Computed values

crystal	symmetry	case	method	remark	result
Cu3TiSe4	P-43m	-	r²SCAN	-	field gradient Vzz (Cu) -0.68 ×10²¹ V/m²; field gradient's asymmetry (Cu) 0.00; quadrupole coupling size (Cu) 3.63 MHz; highest NQR line (Cu) 1.82 MHz; field gradient Vzz (Ti) 0.00 ×10²¹ V/m²; field gradient Vzz (Se) -13.5 ×10²¹ V/m²
RhSi	P21/c	-	r²SCAN	-	vibrational free energy (50 K) 46 meV/atom; vibrational free energy (100 K) 44 meV/atom; vibrational free energy (200 K) 33 meV/atom; vibrational free energy (298 K) 12 meV/atom; vibrational free energy (600 K) -93 meV/atom; vibrational free energy (1000 K) -289 meV/atom
MnSi2B2O8	P321	-	r2SCAN+U	-	shear modulus 43 GPa; Young's modulus 117 GPa
BaCl2·H2O	Pnma	-	r²SCAN	-	electrons per atom (filled shells, Ba 5p) 6.0; band centre from the valence band top (filled shells, Ba 5p) -10.22 eV; electrons per atom (filled shells, O 2p) 5.1; band centre from the valence band top (filled shells, O 2p) -4.07 eV; electrons per atom (filled shells, H 1s) 0.4; band centre from the valence band top (filled shells, H 1s) -6.75 eV
N2O3	P212121	-	r2SCAN+rVV10	-	mean Bader basin volume (N) 9.7 Å³; mean Bader basin volume (O) 15.4 Å³
Pb2SmAl3O8	Pn-3m	V on Al's site	r2SCAN with HSE06 band edges	further charges may be stable; The perfect crystal gains by a distortion that a defect or a carrier set off in another calculation, so it is probably unstable at 0 K, and these numbers are for the undistorted form	unpaired electrons (charge +2) 0.00; unpaired electrons (charge +1) 1; unpaired electrons (charge 0) 2
TiMnAl6	P4/mmm	-	r²SCAN	-	reflectance (450 nm) 58 %; reflectance (550 nm) 60 %; reflectance (633 nm) 56 %; reflectance (650 nm) 55 %
Pd14AuAl	Amm2	-	r²SCAN	-	plasma frequency 4.11 eV; rms Fermi velocity 2.91 ×10⁵ m/s; resistivity times mean free path 10.6 ×10⁻¹⁶ Ω m²; lowest plasma frequency 3.16 eV; highest plasma frequency 4.68 eV; resistivity times mean free path along best axis 8.39 ×10⁻¹⁶ Ω m²